{"formula": "K3CoO3", "sg": "P63/m, #176", "xc": "r2SCAN+U", "net magnetic moment [μB/formula unit]": 4.00}
{"formula": "ZrNi8InGa6", "sg": "P4/mmm, #123", "xc": "r2SCAN+rVV10", "magnetic moment per formula unit [μB]": 0.00}
{"formula": "Nb2In4C5", "sg": "R-3m", "xc": "r²SCAN", "net moment [μB/formula unit]": 0.00}
{"formula": "SrCuZnGaSe2S2", "sg": "P31, #144", "xc": "r²SCAN", "total spin moment per formula unit [μB]": 0.00}
{"formula": "MoMn2As2", "sg": "Cm", "xc": "r2SCAN+rVV10", "magnetic moment [μB per formula unit]": 3.38}
{"formula": "VSeTe", "sg": "P-3m1, #164", "xc": "optB88-vdW", "remark": "another spin order may be lower", "total magnetic moment [μB/formula unit]": 0.90}
{"formula": "CdMnTe2", "sg": "Cm", "xc": "TASK", "magnetic moment per formula unit [μB]": 0.00}
{"formula": "TiNb2Mo", "sg": "Fm-3m", "xc": "r²SCAN", "net magnetic moment [μB/formula unit]": 0.00}
{"formula": "CsNbS2", "sg": "R3m, #160", "xc": "r²SCAN", "magnetic moment [μB/formula unit]": 0.00}
{"formula": "TcGe", "sg": "Pnma, #62", "xc": "r²SCAN", "magnetic moment [μB/formula unit]": 0.00}
{"formula": "rock-salt CaS", "sg": "Fm-3m, #225", "xc": "r²SCAN", "total magnetic moment [μB/formula unit]": 0.00}
{"formula": "Cr2OTeI2", "sg": "Pmm2, #25", "xc": "r2SCAN+rVV10", "remark": "another spin order may be lower", "magnetic moment per formula unit [μB]": 6.15}
{"formula": "Hf4FeCu3", "sg": "P4/mmm", "xc": "r²SCAN", "remark": "another spin order may be lower", "net moment per formula unit [μB]": 1.85}
{"formula": "SrCaGa3Al", "sg": "P3m1, #156", "xc": "r²SCAN", "magnetic moment per formula unit [μB]": 0.00}
{"formula": "Li2TlGaO4", "sg": "I-42m", "xc": "r²SCAN", "magnetic moment [μB/formula unit]": 0.00}
{"formula": "KSc(CO3)2", "sg": "R-3, #148", "xc": "HSE", "magnetic moment [μB per formula unit]": 0.00}